According to DD-RSH-CAM, Te on As's site in alpha-As2Te3 (C2/m) (site 4i at 0.12 0 0.44) (remark: further charges may be stable) has a (+/0) level relative to the valence band maximum of 0.63 eV and a (+/0) level's depth below the conduction band minimum of 0.00 eV.
According to r2SCAN+rVV10, C12H12Cl3N2Sb (P-1) has a shear modulus μ of 5.9 GPa, a Young's modulus E of 15.9 GPa, a Poisson's ratio of 0.34, a density of 1.95 g/cc, an inverse volume compressibility of 12.3 GPa and an A_U of 11.
At the vdW-DF3-opt2 level, the (1 0 0) surface of Hg3Zn2Te5 (mercury zinc telluride) (C2) (5.0 Å slab) shows a surface electron affinity χ of 3.56 eV.
At the r2SCAN level, Ti4Bi2N (titanium bismuth nitride) (I4/mmm) shows a Drude plasma energy ħΩ_p of 2.30 eV, a √⟨v_F²⟩ of 2.68 ×10⁵ m/s, an electrical resistivity times electron MFP of 26.9 ×10⁻¹⁶ Ω m², a min. plasma freq. of 1.01 eV, a largest intraband plasma frequency of 2.73 eV and a product of resistivity and electron mean free path along the most favourable axis of 19.4 ×10⁻¹⁶ Ω m².
At the r2SCAN level, the (10-10) surface of LiMgO (lithium magnesium oxide) (P-3m1) shows a work function Φ of 3.08 eV.
According to r2SCAN+rVV10, La2O3-Al2O3-HfO2 glass (26.5 mol% La2O3 and 25 mol% Al2O3, balance HfO2) (remark: a learned potential made the glass) has a density of 6.49 g/cc.
At the r2SCAN level, Zr3Zn3C (zirconium zinc carbide) (Fd-3m) shows a bulk elastic modulus of 134 GPa.
According to HSE06, BaGa2TiO6 (barium gallium titanium oxide) (C2/c) has a computed lowest direct bandgap of 4.90 eV and a computed band gap in the presence of spin-orbit coupling of 4.78 eV.
According to HSE06 with spin–orbit coupling, InP3 (indium phosphide) (R-3m) has an undoped conductivity σ along lattice vector a divided by scattering time τ at room temperature of 46 ×10¹⁸ per Ω m s, an undoped conductivity σ along lattice vector a divided by scattering time τ at 600 K of 48 ×10¹⁸ per Ω m s, an undoped conductivity σ along lattice vector a divided by scattering time τ at 900 K of 52 ×10¹⁸ per Ω m s, an intrinsic σ/τ along c at room temperature of 58 ×10¹⁸ per Ω m s, an intrinsic σ/τ along c at 600 K of 58 ×10¹⁸ per Ω m s and an intrinsic σ/τ along c at 900 K of 59 ×10¹⁸ per Ω m s.
According to r2SCAN+rVV10, a film of Ti2O(0001) on Pd13Te3(111) has an ideal work of separation (W_sep) of 4.45 J/m², a shortest interfacial contact distance of 2.41 Å and a contact potential difference Φ(Ti2O) − Φ(Pd13Te3) of -0.06 eV.
At the optB88-vdW level, intermetallic La5Ag (P4/mmm) shows a formation energy from the elements of -0.09 eV atom⁻¹.
At the r2SCAN with HSE06 band edges level, an oxygen vacancy (V_O) in Li5AlO4 (lithium aluminum oxide) (Pbca) (8c (0.23, 0.24, 0.75)) (remark: further charges may be stable) shows a (2+/+) level relative to the valence band maximum of 2.53 eV, a (2+/+) level's depth below the conduction band minimum of 4.10 eV, a (+/0) level relative to the valence band maximum of 3.68 eV and a (+/0) level's depth below the conduction band minimum of 2.95 eV.
According to r2SCAN, TbCoSi (terbium cobalt silicide) (P4/nmm) has a product of resistivity and electron mean free path along the least favourable axis of 51.4 ×10⁻¹⁶ Ω m².
According to r2SCAN with HSE06 band edges, a vanadium-for-magnesium substitution in AsMg2N3 (Cmc21) (reservoirs: phases into which the host would decompose) has an E_form at the VBM (q = -3) of 16.08 eV.
According to HSE06 with spin–orbit coupling, electrons as charge carriers in cubic Ag3O4P has a Seebeck coefficient S at T = 900 K and doping concentration 1e+18 cm⁻³ of -526 μV K⁻¹, a Seebeck coefficient S at T = 900 K and doping concentration 1e+19 cm⁻³ of -329 μV K⁻¹ and a Seebeck coefficient S at T = 900 K and doping concentration 1e+20 cm⁻³ of -149 μV K⁻¹.
According to r2SCAN+rVV10, Cs3CeY2Se6 (cesium cerium yttrium selenide) (C2/m) has a formation energy from the elements of -2.04 eV atom⁻¹.
According to HSE06, C4H6PtS6 (P21/c) has a computed band gap of 1.89 eV.
At the r2SCAN level, BaRh2S6Si (P1) shows a computed lowest direct bandgap of 1.27 eV.
According to r2SCAN, CaGeSi (C2/m) has an absolute value of eQV_zz/h at the germanium nucleus of 37.5 MHz, a highest zero-field quadrupole resonance frequency of the Ge nuclei of 6.18 MHz, an electric field gradient V_zz at Si of -3.21 ×10²¹ V/m² and a Si quadrupolar asymmetry parameter η_Q of 0.32.
At the HSE06 level, interstitial yttrium (Y_i) in Y3AlO6 (yttrium aluminum oxide) (Cmc21) shows a (0/−) level relative to the valence band maximum of 5.79 eV.
At the r2SCAN with HSE06 band edges level, a vanadium-for-tin substitution in Cu2BeSnSe4 (copper beryllium tin selenide) (I-4) (in the growth limit that most favours this defect) shows an E_form at the VBM (q = +1) of 0.99 eV, an E_form at the VBM (q = 0) of 1.15 eV and an E_form at the VBM (q = -1) of 1.84 eV.
At the r2SCAN level, CaPd2P2 (P4/mmm) shows a lightness in the CIE L*a*b* color space of 71, an a* coordinate in CIELAB color space of -3, a CIELAB yellow-blue coordinate b* of 5 and a C*_ab of 6.
At the r2SCAN+rVV10 with HSE06 band edges level, a film of InBr(010) on BaS(100) shows a valence-band edge of InBr above that of BaS of 1.37 eV and a conduction-band edge of InBr above that of BaS of -0.39 eV.
According to r2SCAN+rVV10, C8H8CuN2O6 (P21/c) has a mean atoms-in-molecules (AIM) charge on N of -1.33 e, a mean atoms-in-molecules (AIM) charge on H of 0.26 e, a mean atoms-in-molecules (AIM) charge on Cu of 1.29 e, a mean atoms-in-molecules (AIM) charge on C of 0.83 e and a mean atoms-in-molecules (AIM) charge on O of -1.22 e.
At the r2SCAN level, Np2O2S (P-3m1) shows a size of the spin moment per neptunium atom with spin-orbit interaction included of 3.12 μB.
At the r2SCAN level, boralsilite (Al16B6O37Si2) shows a bulk elastic modulus of 169 GPa.
At the SCAN+rVV10 level, Cs3Li3Bi2 (R-3m) shows an electron effective mass m* of 0.18 m₀.
At the r2SCAN with HSE06 band edges level, a sulfur-on-fluorine antisite (S_F) in FHfKS2 (P21/m) (remark: further charges may be stable) shows a 0–0 transition energy for electron capture starting from charge state 0 of 1.38 eV, a lattice relaxation energy for electron capture by the 0 charge state of 1.28 eV, an average phonon energy ⟨ħω⟩ for electron trapping at a defect of charge 0 of 27 meV, a lower limit on the Huang–Rhys factor for electron capture by a center of charge 0 of 46.9 and a classical energy barrier to non-radiative electron capture by the defect in charge state 0 of 0.00 eV.
According to r2SCAN, NbNi4As2 (P42/mnm) has a Re(ε) at 633 nm of 1.8 and a dielectric loss factor ε″ at 633 nm wavelength of 20.
According to r2SCAN, Ba2Cu2LaNbO8 (I4/mcm) has a V/N of 13.6 Å³/atom.
At the r2SCAN+rVV10 level, C8H2Ni2O6 (R3m) shows a bulk elastic modulus of 19 GPa.
According to HSE06 with spin–orbit coupling, free holes in Sr3Lu2O6 (strontium lutetium oxide) (I4/mmm) has a Seebeck coefficient S at room temperature and doping concentration 1e+18 cm⁻³ of 593 μV K⁻¹.